L10 FeNi (space group P4/mmm)
functional: PW91
net magnetic moment: 3.16 μB/formula unit

UReB4 (space group Pbam)
functional: r2SCAN+rVV10
magnetic moment: 0.00 μB per formula unit

Cu2MgO3 (space group Cmmm)
functional: r2SCAN+U
total magnetic moment: 0.00 μB/formula unit

Li2FeCoO4 (space group P2/m)
functional: DFT-LDA
remark: other calculations of this phase find no net moment
total magnetic moment: 1.00 μB/formula unit

Ba3MnGaO6 (space group R-3c)
functional: r²SCAN
remark: another spin order may be lower
total spin moment: 4.00 μB per formula unit

Li7O3 (space group P2/m)
functional: r²SCAN
magnetic moment: 0.00 μB/formula unit

CsRbNi2Cl6 (space group P-6m2)
functional: DFT-LDA
remark: another spin order may be lower
total magnetic moment per formula unit: 4.0 μB

ErSc3In2N6 (space group P3m1)
functional: PBEsol+SOC
remark: another spin order may be lower
total moment μ_tot: 2.85 μB per formula unit

NaSmO2 (space group I41/amd)
functional: HSE
remark: 4f moments left out
magnetic moment: 0.00 μB/formula unit

ScAlN2 (space group Pmc21)
functional: HSE
magnetic moment: 0.00 μB per formula unit

Au2SnMoS6 (space group Pm)
functional: r2SCAN+rVV10
magnetic moment: 0.00 μB per formula unit

SnP2S6 (space group R3)
functional: GGA-PBE
total spin moment per formula unit: 0.00 μB

PdTiF8 (space group C2)
functional: r2SCAN+rVV10
total magnetic moment: 0.00 μB per formula unit

Sc6Hf2N7 (space group P3m1)
functional: r²SCAN
remark: the magnetic order is undecided
total magnetic moment per formula unit: 0.62 Bohr magnetons

In2V2O7 (space group Fd-3m)
functional: HSE
total magnetic moment: 2.00 μB/formula unit

Ni3Li (space group Pmm2)
functional: WC
remark: another spin order may be lower
magnetic moment per formula unit: 1.27 μB